Calculated properties

ZnCrP₂O₇ (P1, No. 1) by DFT-r2SCAN -> cell volume V (Z = 1) 122.3 Å³, volume per atom 11.11 Å³
URhAl (P-62m) by PET-OMat-S (machine-learned potential) -> cell volume V 168.0 Å³, number of atoms in the cell 9
Sc₄Te₃Se (Cmmm, No. 65) by DFT-PBEsol -> cell volume V 371.0 Å³, number of formula units Z 2
LiB2C2 (P-3m1) by r2SCAN+rVV10 -> cell volume V (5 atoms) 41.45 Å³, volume per atom 8.290 Å³
MnAs₂O₆ (P-31m, No. 162) by r2SCAN+rVV10 -> cell volume V 92.88 Å³, number of atoms in the cell 9, volume per atom 10.32 Å³
NaAgBr2 (P4/mmm) by DFT-r2SCAN -> cell volume V (Z = 1) 100.0 Å³
ScAg₃P₂O₈ (C2/m, No. 12) by SevenNet-l3i5 (machine-learned potential) -> cell volume V (28 atoms) 370.5 Å³
NaBiSTe (R3m, No. 160) by optPBE-vdW -> cell volume V (hexagonal axes) 345.9 Å³, number of formula units Z 3, volume per atom 28.83 Å³
Mn₄Fe₃B₄ (P-4m2, No. 115) by DFT-r2SCAN -> cell volume V (Z = 1) 102.0 Å³, volume per atom 9.270 Å³
L12 Ni₃Mn (Pm-3m, No. 221) by DFT-PBEsol -> cell volume V (4 atoms) 43.05 Å³
InAl4N4As (I-4) by DFT-r2SCAN -> cell volume V (Z = 2) 265.1 Å³
TaCr2AlC2 (P63/mmc) by DFT-PBEsol -> cell volume V 134.8 Å³, number of formula units Z 2
Tl2PtS2 (Immm) by DFT-r2SCAN -> cell volume V 246.0 Å³, number of formula units Z 2
ZnScGaO4 (R3m) by DFT-r2SCAN -> cell volume V (hexagonal axes, Z = 3) 236.5 Å³, volume per atom 11.26 Å³
CaAgAs (P-62m) by DFT-PBEsol -> cell volume V 185.7 Å³, number of formula units Z 3
Nb₂IrB₂ (Cmmm, No. 65) by DFT-PBEsol -> cell volume V (Z = 2) 117.8 Å³